Simulation summary

We ran PBEsol on hcp Co and found that its softest optical mode frequency at q = 0 (negative if unstable) is 164.1 cm⁻¹.
We ran r2SCAN on Mg$_2$PN$_3$ (space group Cmc2$_1$, #36) (biaxially strained by -1% in the (100) plane) and found that its softest optical mode frequency at q = 0 (negative if unstable) is 247.1 cm⁻¹, its ⟨ε$_∞$⟩ is 3.959 and its n$_∞$ (orientational average) is 1.990.
When Li$_2$CdSnBr$_6$ (space group R3, #146) (biaxially strained by +1.5% in the (10-10) plane) is calculated with MACE-MPA-0 (machine-learned potential), the softest optical mode frequency at q = 0 (negative if unstable) is 37.02 cm⁻¹.
When Sc2InYN4 (space group R-3m) is calculated with PBEsol, the softest optical mode frequency at q = 0 (negative if unstable) is 96.29 cm⁻¹, the ⟨ε$_∞$⟩ is 10.19 and the n$_∞$ (orientational average) is 3.192.
When LaZnSi (space group P-6m2) (+2% biaxial strain in the (0001) plane) is calculated with HSE06, the softest optical mode frequency at q = 0 (negative if unstable) is 112.4 cm⁻¹.
We ran PET-OMat-S (machine-learned potential) on SrLaO$_4$ (space group Cm, #8) (biaxially strained by +0.75% in the (100) plane) and found that its softest optical mode frequency at q = 0 (negative if unstable) is 96.87 cm⁻¹.
When AlB$_2$As$_3$ (space group P3m1, #156) is calculated with HSE06, the softest optical mode frequency at q = 0 (negative if unstable) is 82.72 cm⁻¹.
When Ta$_2$Li (space group P2$_1$/m, #11) (lattice fixed to that of Ta$_2$Cu) is calculated with HSE06, the softest optical mode frequency at q = 0 (negative if unstable) is 51.84 cm⁻¹.
We ran HISS+SOC on NaCdIrH6 (space group F-43m) (at 5 GPa) and found that its softest optical mode frequency at q = 0 (negative if unstable) is 91.52 cm⁻¹.
We ran r²SCAN+rVV10 on GeIn$_2$Te$_4$ (space group R-3m, #166) (lattice fixed to that of GeBi$_2$Te$_4$) and found that its softest optical mode frequency at q = 0 (negative if unstable) is -71.82 cm⁻¹.
We ran r2SCAN on MgZrTeO$_6$ (space group P312, #149) (biaxially strained by +2% in the (11-20) plane) and found that its softest optical mode frequency at q = 0 (negative if unstable) is 58.84 cm⁻¹.
When Co$_4$PtNi (space group P6/mmm, #191) (under 3 GPa) is calculated with PBEsol, the softest optical mode frequency at q = 0 (negative if unstable) is 53.15 cm⁻¹.